DFT results

DFT (PBEsol) gives tetragonal BaNi2As2 (I4/mmm, tetragonal) a cell volume (10 atoms) of 193.0 Å³.